First-principles data

At the r2SCAN level, AlVO4 (P-1, no. 2) shows a total spin moment of 0.00 μB/formula unit. At the r2SCAN level, Mn3AlN (Pm-3m, no. 221) shows a total spin moment of 0.00 μB/formula unit. According to r2SCANh, K2Ti2S5 (C2/c, no. 15) has a total spin moment of 0.00 μB/formula unit. At the PBEsol level, MoMnCo2P2 (Pmn2_1, no. 31) (remark: another spin order may be lower) shows a total spin moment of 3.13 μB/formula unit. At the LDA level, CrFeNi6 (P4/mmm, no. 123) shows a total spin moment of 6.41 μB/formula unit. According to r2SCAN, RuBi2AlO6 (R-3, no. 148) (remark: another spin order may be lower) has a total spin moment of 1.0 μB/formula unit. According to r2SCAN, Ag3AsCl6 (C2/m) has a total spin moment of 0.00 μB/formula unit. According to SCAN, Ca3IrO6 (Fm-3m) (remark: doubtful: a missing or small moment may come from starting with too little spin, or none) has a total spin moment of 0.00 μB/formula unit. At the r2SCAN+D4 level, NbO2I (Pnma) shows a total spin moment of 0.00 μB/formula unit. According to r2SCAN, SrAu2Ge2 (I4/mmm, no. 139) has a total spin moment of 0.00 μB/formula unit. According to PBE, RhCu4Zn (Cmmm) has a total spin moment of 0.00 μB/formula unit. At the r2SCAN+U level, K2BaPu2O7 (I4/mmm, no. 139) shows a total spin moment of 0.00 μB/formula unit. At the r2SCAN+rVV10 level, MgCd3Sb4 (Pc) shows a total spin moment of 0.00 μB/formula unit. At the r2SCAN level, TiMnP (Pnma) shows a total spin moment of 2.02 μB/formula unit. At the r2SCAN+rVV10 level, KNa3Al4Si4O16 (P2_1, no. 4) shows a total spin moment of 0.00 μB/formula unit. According to r2SCAN, YMn2GeC (Cmcm, no. 63) (remark: other calculations of this phase find no net moment) has a total spin moment of 3.57 μB/formula unit. At the r2SCAN+D3(BJ) level, NdAuPb (P6_3mc, no. 186) (remark: another spin order may be lower) shows a total spin moment of 3.41 μB/formula unit. According to r2SCAN, Ag6CdF12 (R-3) has a total spin moment of 4.00 μB/formula unit. According to r2SCAN, TiCuAg (I4mm) (remark: another spin order may be lower) has a total spin moment of 0.64 μB/formula unit. At the r2SCAN level, Y2Se (Cmcm, no. 63) shows a total spin moment of 0.00 μB/formula unit. According to PBEsol, stannite Ag2CdGeSe4 has a total spin moment of 0.00 μB/formula unit. At the r2SCAN+U level, Li3Cr2(CO3)2(PO4)2 (P1) shows a total spin moment of 5.00 μB/formula unit. At the r2SCAN level, CaLa8Co4 (C2/m, no. 12) shows a total spin moment of 0.00 μB/formula unit. According to r2SCAN, Pu3Ga (Pm-3m, no. 221) (remark: not the ground state) has a total spin moment of 17.15 μB/formula unit. According to r2SCAN, Mg16Zr7SbO32 (P2/m, no. 10) has a total spin moment of 0.00 μB/formula unit. According to PBEsol, Ta2FeCo2 (Immm, no. 71) (remark: another spin order may be lower) has a total spin moment of 1.82 μB/formula unit. At the r2SCAN level, Tl2InSbSe4 (R-3m) shows a total spin moment of 0.00 μB/formula unit. According to r2SCANh, La2WO6 (P31c) has a total spin moment of 0.00 μB/formula unit. According to r2SCAN+rVV10, SnTaS4 (C2/m, no. 12) has a total spin moment of 0.00 μB/formula unit. At the r2SCAN+rVV10 level, pre-perovskite PbTiO3 (I4/m, no. 87) shows a total spin moment of 0.00 μB/formula unit. At the r2SCAN level, Li4P (I4_1/amd, no. 141) shows a total spin moment of 0.86 μB/formula unit. According to r2SCAN+rVV10, Al2Te2Se (Cc, no. 9) has a total spin moment of 0.00 μB/formula unit.